First-principles data

We ran PET-MAD-S 1.6+D3(BJ) (machine-learned potential) on cadmium germanium nitride (CdGeN$_2$) in R$\bar{3}$m and found that its modulus of rigidity (Hill average) is 89.06 GPa, its polycrystalline Young's modulus (Hill) is 233.5 GPa, its second-order elastic constant C$_{11}$ is 361.3 GPa, its second-order elastic constant C$_{12}$ is 142.4 GPa, its second-order elastic constant C$_{13}$ is 111.1 GPa and its second-order elastic constant C$_{33}$ is 399.5 GPa.

We ran PET-OMAD-S (machine-learned potential) on tantalum diantimonide (TaSb$_2$) in C2/m and found that its modulus of rigidity (Hill average) is 72.46 GPa, its polycrystalline Young's modulus (Hill) is 177.7 GPa, its ν$_H$ is 0.226, its v$_L$ (polycrystal) is 4.394 km s⁻¹, its transverse wave speed c$_T$ in a polycrystalline solid is 2.613 km s⁻¹ and its Debye temperature (elastic) is 306.8 K.

When cesium mercury bromide (CsHgBr$_3$) in Pm$\bar{3}$m is calculated with PBEsol, the modulus of rigidity (Hill average) is 9.76 GPa, the polycrystalline Young's modulus (Hill) is 26.32 GPa, the second-order elastic constant C$_{11}$ is 46.71 GPa, the second-order elastic constant C$_{12}$ is 20.23 GPa, the second-order elastic constant C$_{44}$ is 7.94 GPa and the ν$_H$ is 0.349.

We ran MACE-MPA-0 (machine-learned potential) on VNbCN in Pmm2 and found that its modulus of rigidity (Hill average) is 113.0 GPa, its polycrystalline Young's modulus (Hill) is 304.7 GPa, its ν$_H$ is 0.349, its v$_L$ (polycrystal) is 8.392 km s⁻¹, its transverse wave speed c$_T$ in a polycrystalline solid is 4.045 km s⁻¹ and its Debye temperature (elastic) is 624.0 K.

When Ga$_3$Al$_3$As$_2$Sb$_4$ in Cm is calculated with PET-MAD-S 1.6 (machine-learned potential), the modulus of rigidity (Hill average) is 30.90 GPa and the polycrystalline Young's modulus (Hill) is 77.91 GPa.

We ran MACE-MPA-0 (machine-learned potential) on titanium tantalum niobium carbide (TiTaNbC$_3$) in I4mm and found that its modulus of rigidity (Hill average) is 208.3 GPa, its polycrystalline Young's modulus (Hill) is 514.4 GPa, its second-order elastic constant C$_{11}$ is 591.5 GPa, its second-order elastic constant C$_{12}$ is 235.4 GPa, its second-order elastic constant C$_{13}$ is 146.3 GPa and its second-order elastic constant C$_{33}$ is 668.2 GPa.

We ran PET-OMat-S (machine-learned potential) on GaB2N2P in P3m1 and found that its modulus of rigidity (Hill average) is 53.35 GPa, its polycrystalline Young's modulus (Hill) is 145.7 GPa, its second-order elastic constant C$_{11}$ is 256.9 GPa, its second-order elastic constant C$_{12}$ is 167.9 GPa, its second-order elastic constant C$_{13}$ is 79.94 GPa and its second-order elastic constant C$_{33}$ is 473.2 GPa.

We ran PBEsol on ordered Si$_{0.5}$Ge$_{0.5}$ in Pmma (-0.5% biaxial strain in the (001) plane) and found that its modulus of rigidity (Hill average) is 56.58 GPa, its polycrystalline Young's modulus (Hill) is 138.4 GPa, its ΔE vs. the undeformed cell is 0.516 meV per atom, its average in-plane stress (σ$_{xx}$ + σ$_{yy}$)/2 (tensile > 0) is -0.764 GPa and its ν$_H$ is 0.223.